{"compound": "YWN3", "space_group": "P2_1/m, monoclinic", "method": "r2SCAN", "S_vib at 50 K [J/(mol K)]": 7.5, "S_vib at 100 K [J/(mol K)]": 26.5, "S_vib at 200 K [J/(mol K)]": 65.5, "S_vib at 298 K [J/(mol K)]": 98.0, "S_vib at 600 K [J/(mol K)]": 170.5, "S_vib at 1000 K [J/(mol K)]": 230.5}
{"compound": "CeCr(BO3)2", "space_group": "R-3, rhombohedral", "method": "r²SCAN+U", "S_vib at 50 K [J/(mol K)]": 11, "S_vib at 100 K [J/(mol K)]": 39, "S_vib at 200 K [J/(mol K)]": 102, "S_vib at 298 K [J/(mol K)]": 157, "S_vib at 600 K [J/(mol K)]": 288, "S_vib at 1000 K [J/(mol K)]": 402}